Task: estimate the r²SCAN+rVV10 result for SrSn2As2 [R-3m].
Answer: volume-normalised absorption cross-section of a small spherical particle in water over 400–700 nm 6.1 μm²/μm³ and volume-normalised absorption cross-section of a small spherical particle in water over 700–1350 nm 2.3 μm²/μm³

Q: What does r²SCAN give for Li2TaO3 [C2/m]?
A: The electron–LO-phonon coupling constant α$_{e}$ is 3.18, the e⁻ polaron binding energy is 219 meV, the electron polaron effective mass is 3.8 m_0, the α$_{h}$ is 3.45, the h⁺ polaron binding energy is 241 meV and the effective mass of the hole polaron is 4.3 m_0.

Task: estimate the r²SCAN result for cubic AsRuTa [F-43m].
Answer: α$_{h}$ 0.325, h⁺ polaron binding energy 12 meV, effective mass of the hole polaron 0.68 m_0 and ⟨ħω_LO⟩ 37 meV

Q: What does r²SCAN+SOC give for BaNbS3 [Pm-3m]?
A: The average volume per atom is 23 Å^3/atom.

Task: estimate the r²SCAN+rVV10 result for hexagonal Bi$_{2}$CsK$_{3}$Zn [P6$_{3}$/mmc].
Answer: abs(C$_{Q}$) for Zn 42.6 MHz, highest nuclear quadrupole resonance frequency of zinc 12.8 MHz, V$_{zz}$ at the Bi nucleus 28.7 ×10²¹ V/m², asymmetry parameter of the electric field gradient at Bi 0.00, abs(C$_{Q}$) for Bi 293 MHz and highest nuclear quadrupole resonance frequency of bismuth 48.8 MHz

Task: estimate the r²SCAN result for Sc12In3Al [P4/mmm].
Answer: net spin moment 0.5 μ_B/atom

Task: estimate the MS0 result for an atomically thin sheet of orthorhombic MoS$_{3}$SeTa [Pmc2$_{1}$] (layer number N = 1) (remark: doubtful).
Answer: work function φ 6.1 eV

Task: estimate the r²SCAN-L result for Ru2CdAl3 [Cmmm].
Answer: density of states within about 0.2 eV of the Fermi energy 0.337 states/eV per atom

Task: estimate the r²SCAN+rVV10 result for amorphous Sb22Te65Se13 (remark: a learned potential made the glass).
Answer: constant-volume specific heat (harmonic approximation, 100 K) 0.175 kJ/(kg K), constant-volume specific heat (harmonic approximation, 150 K) 0.191 kJ/(kg K), constant-volume specific heat (harmonic approximation, 200 K) 0.198 kJ/(kg K), constant-volume specific heat (harmonic approximation, 250 K) 0.201 kJ/(kg K), constant-volume specific heat (harmonic approximation, 300 K) 0.203 kJ/(kg K) and constant-volume specific heat (harmonic approximation, 400 K) 0.205 kJ/(kg K)

Task: estimate the r²SCAN with HSE06 band edges result for interstitial Ti in Tm2Ti2O7 [Fd-3m] (remark: 4f levels left out).
Answer: transition level (4+/3+) above E$_{v}$ 3.18 eV, transition level (4+/3+) below E$_{c}$ 1.23 eV, triple donor level (3+/2+) above E$_{v}$ 3.32 eV, triple donor level (3+/2+) below E$_{c}$ 1.09 eV, transition level (3-/4-) above E$_{v}$ 3.63 eV and transition level (3-/4-) below E$_{c}$ 0.78 eV

Task: estimate the LDA result for tetragonal BaGaInTe$_{4}$ [P-42m] (remark: doubtful: it includes the strain energy of another functional's geometry).
Answer: heat of formation -0.7 eV/atom

Task: estimate the r²SCAN result for tetragonal Ag$_{2}$CaSe$_{4}$ [I4$_{1}$/a] (external pressure of 4 GPa).
Answer: lattice parameter along the a axis 6.671 Å, lattice parameter c 13.90 Å, mass density 6.140 g/cm³, mean distance to the closest neighbouring atom 2.571 Å, shortest Ag–neighbor distance in the first coordination shell 2.544 Å and longest Ag–X distance (X = first-shell neighbor) 2.715 Å

Q: What does r²SCAN give for ScTiAl [P63/mmc]?
A: The volume-normalised absorption cross-section of a small spherical particle in water over 400–700 nm is 18 μm²/μm³ and the volume-normalised absorption cross-section of a small spherical particle in water over 700–1350 nm is 4.2 μm²/μm³.

Task: estimate the PBE0 result for KSbTe2 [R3m].
Answer: computed bandgap energy 1.7 eV

Task: estimate the LDA result for La3SbBi2 [P-3m1].
Answer: lowest q = 0 optical phonon frequency ν$_{opt}$ (minus sign if imaginary) 65.38 cm-1

Task: estimate the r²SCAN with HSE06 band edges result for interstitial Si in Cd3SiO5 [P4/nmm] (remark: further charges may be stable).
Answer: double donor level (2+/+) above E$_{v}$ 2.45 eV, double donor level (2+/+) below E$_{c}$ 0.07 eV, donor level (+/0) above E$_{v}$ 2.50 eV and donor ionization energy (+/0) 0.02 eV

Task: estimate the SevenNet-l3i5 (machine-learned potential) result for tetragonal AlIr$_{3}$V$_{2}$ [P4/mmm] (remark: without LO-TO splitting).
Answer: highest optical phonon frequency at Γ 301 cm-1

Q: What does LDA give for trigonal LuSi$_{2}$SrZn$_{2}$ [P-3m1] (in the SrLaZn$_{2}$Si$_{2}$ lattice)?
A: The density of states within about 0.2 eV of the Fermi energy is 0.485 states/eV per atom.

Q: What does r²SCAN give for a defect pair of substitutional bismuth and substitutional phosphorus (Bi$_{\mathrm{Si}}$–P$_{\mathrm{Si}}$) in c-silicon?
A: The double donor level (2+/+) above E$_{v}$ is 0.28 eV and the donor level (+/0) above E$_{v}$ is 0.45 eV.

Q: What does TASK give for Y2SnTe4 [C2/m]?
A: The orientationally averaged effective hole mass (harmonic average) is 0.481 m_0.

Task: estimate the PET-OMat-S (machine-learned potential) result for Ti2RhSi2 [P4/mbm].
Answer: bulk modulus B$_{0}$ 168 GPa

Task: estimate the r²SCAN result for monoclinic AmLiO$_{6}$SrTe [Pc].
Answer: effective valence band density of states (300 K) 1.3e+20 per cm³, VB1–VB2 splitting in the spin channel of the VBM 0.10 eV and ΔE to VB top of opposite spin 1.86 eV

Task: estimate the HSE result for monoclinic CmS$_{2}$Br$_{2}$ [C2/m].
Answer: computed bandgap energy 2.3 eV

Task: estimate the r²SCAN result for BaCuO2 [Cmcm] (at 300 K).
Answer: median mean free path of heat carriers 6.8 nm, median group velocity v$_{g}$ of the heat carriers 2.6 km s⁻¹ and thermal-conductivity-weighted median phonon lifetime 2.4 ps